DFT results

We ran hybrid DFT (HSE06) on BaTeSe2 in P4mm, no. 99 ((001) in-plane biaxial strain of +1%) and found that its mean magnitude of the group velocity on the Fermi surface is 4.365 10⁵ m/s.

When InAuAs2 in P2/m, no. 10 is calculated with BEEF-vdW (remark: doubtful), the mean magnitude of the group velocity on the Fermi surface is 5.886 10⁵ m/s.

We ran DFT (PBEsol) on Ni2AuZn in I4/mmm, no. 139 ((001) plane strained biaxially by -2.25%, remaining dimensions unchanged) and found that its mean magnitude of the group velocity on the Fermi surface is 3.118 10⁵ m/s, its strain energy is 16.83 meV atom⁻¹ and its mean biaxial stress (tension positive) is -9.674 GPa.

We ran vdW-DF3-opt2 on PdAg3 in I4/mmm (remark: doubtful) and found that its mean magnitude of the group velocity on the Fermi surface is 10.30 10⁵ m/s.

When molybdenum disilicide in P4/mmm, no. 123 (constrained to the MoAl2 lattice) is calculated with MS-B86bl (remark: doubtful), the mean magnitude of the group velocity on the Fermi surface is 6.954 10⁵ m/s.